DFT results

formula & symmetry & functional & result \\
\hline
orthorhombic Ba2 Ga4 Ni5 & Fmmm & r2SCAN meta-GGA & saturation magnetisation μ_0M_s 0.033 T; P(E_F) -10 % \\
monoclinic Mg1 O8 V4 & Cm & r2SCAN+U & saturation magnetisation μ_0M_s 0.47 T \\
MnAl(HPO4)2(OH)·6H2O & P-1 & r2SCAN+U+rVV10 & saturation magnetisation μ_0M_s 0.20 T \\
orthorhombic Cu1 Fe2 Ni1 & Pmmm & r2SCAN meta-GGA & saturation magnetisation μ_0M_s 1.64 T; P(E_F) -44 % \\
Y4GaSnO & Cmcm & r2SCAN meta-GGA & saturation magnetisation μ_0M_s 0.048 T; P(E_F) 68 % \\
Rb2PbPuBr8 & P2/m & r2SCAN+U & saturation magnetisation μ_0M_s 0.094 T \\
cubic Ge1 Ni6 Y12 & Im-3 & r2SCAN meta-GGA & saturation magnetisation μ_0M_s 0.040 T; P(E_F) -11 % \\
cubic Ir1 Ti3 V1 & Pm-3m & r2SCAN meta-GGA & saturation magnetisation μ_0M_s 0.19 T; P(E_F) -40 % \\
BaNpTiO6 & P-31c & r2SCAN+U & saturation magnetisation μ_0M_s 0.080 T \\
trigonal F6 Ga1 In1 Ni1 & P312 & r2SCAN+U & saturation magnetisation μ_0M_s 0.16 T \\
monoclinic Mn1 Na3 Se6 Y2 & C2/m & r2SCAN meta-GGA & saturation magnetisation μ_0M_s 0.16 T; P(E_F) 100 % \\
trigonal Mn2 Se3 & P-3m1 & r2SCAN+rVV10 & saturation magnetisation μ_0M_s 0.89 T; P(E_F) 100 % \\
orthorhombic Cr3 Mn1 O8 & Cmc2_1 & r2SCAN+U & saturation magnetisation μ_0M_s 0.84 T \\
orthorhombic Bi3 Sn1 Ti12 & Pmmm & r2SCAN meta-GGA & saturation magnetisation μ_0M_s 0.43 T; P(E_F) -17 % \\
tetragonal Ga4 Ru5 Sc1 & P4/mmm & r2SCAN meta-GGA & saturation magnetisation μ_0M_s 0.048 T; P(E_F) -8 % \\
tetragonal Al3 Co4 Si1 & P4/mmm & r2SCAN meta-GGA & saturation magnetisation μ_0M_s 0.21 T; P(E_F) 54 % \\
orthorhombic As1 Mn1 Ti1 & Pnma & r2SCAN meta-GGA & saturation magnetisation μ_0M_s 0.55 T; P(E_F) -49 % \\
cubic Ga1 Hf1 Rh2 & Fm-3m & r2SCAN meta-GGA & saturation magnetisation μ_0M_s 0.078 T; P(E_F) 19 % \\
ZnGaCr4S8 & F-43m & r2SCAN meta-GGA & saturation magnetisation μ_0M_s 0.57 T; P(E_F) 71 % \\
triclinic C12H18Fe3N4O18 & P-1 & r2SCAN+U+rVV10 & saturation magnetisation μ_0M_s 0.093 T \\
tetragonal Co9 Fe1 Nb2 & P4/mmm & r2SCAN meta-GGA & saturation magnetisation μ_0M_s 1.02 T; P(E_F) -74 % \\
orthorhombic Mg1 Ni1 O9 P2 Sn1 & Pnma & r2SCAN+U & saturation magnetisation μ_0M_s 0.14 T \\
orthorhombic Ni1 P1 Y2 & Amm2 & r2SCAN meta-GGA & saturation magnetisation μ_0M_s 0.024 T; P(E_F) 28 % \\
AlCrO4 & Cmmm & r2SCAN+U & saturation magnetisation μ_0M_s 0.21 T; P(E_F) 100 % \\